First-principles data

Compound, Space group, Case, Theory, Result
Nb2NiSeS4, "Cmcm, orthorhombic", -, r2SCAN+rVV10, "plasma frequency 1.08 eV; rms band velocity at the Fermi level 2.04 ×10⁵ m/s; ρλ 94.9 ×10⁻¹⁶ Ω m²; smallest intraband plasma frequency 0.27 eV; ωp,max 1.65 eV; resistivity–mean free path product along the best axis 42.6 ×10⁻¹⁶ Ω m²"
monoclinic hafnium trisulfide (001) grown on cubic cadmium telluride (110), -, -, r2SCAN+rVV10, work of separation per unit area 0.20 J/m²; shortest distance across the interface 3.72 Å; interface dipole potential step ΔV -0.09 eV
Ti5Co2, "P-1, triclinic", "Sc-for-Ti substitution (ScTi) (12-fold site), 1/20 substitution", PET-OMAD-S (machine-learned potential), ΔE_sub 0.36 eV
Ca2AgRuO6, "R3, rhombohedral", -, r2SCAN meta-GGA, mean vibrational frequency 310 cm⁻¹; Debye temperature from the mean phonon frequency 596 K; ZPE 57.7 meV per atom; cV(298 K) 0.526 J/g·K